Simulation summary

Within r²SCAN, Pt2TaSc (Amm2) is found to have an interband ε2 (3 eV) of 13 and an interband ε2 (5 eV) of 13.

Within r²SCAN, Ir2Ru3Ca2B4 (Fmmm) is found to have an interband ε2 (0.5 eV) of 78, an interband ε2 (0.75 eV) of 48, an interband ε2 (1 eV) of 26, an interband ε2 (1.25 eV) of 26, an interband ε2 (1.5 eV) of 19 and an interband ε2 (2 eV) of 10.

Within r2SCAN+rVV10, Au2La3Sb3 (P63/mmc) is found to have an interband ε2 (0.5 eV) of 5.6, an interband ε2 (0.75 eV) of 14, an interband ε2 (1 eV) of 19, an interband ε2 (1.25 eV) of 15, an interband ε2 (1.5 eV) of 17 and an interband ε2 (2 eV) of 19.

Within r²SCAN, Pd3Se (Immm) is found to have an interband ε2 (3 eV) of 13 and an interband ε2 (5 eV) of 6.5.

Within r²SCAN, GaPtNi (Pnma) is found to have an interband ε2 (3 eV) of 11 and an interband ε2 (5 eV) of 7.0.

YMnCoP2 (I-4m2) was studied in r²SCAN, where its interband ε2 (0.5 eV) equals 32, its interband ε2 (0.75 eV) equals 28, its interband ε2 (1 eV) equals 25, its interband ε2 (1.25 eV) equals 21, its interband ε2 (1.5 eV) equals 22 and its interband ε2 (2 eV) equals 16.

Ga3Mg6La2 (P-62m) was studied in r²SCAN, where its interband ε2 (3 eV) equals 13 and its interband ε2 (5 eV) equals 4.5.

Within r²SCAN, Cu2As (P4/nmm) is found to have an interband ε2 (3 eV) of 19 and an interband ε2 (5 eV) of 8.8.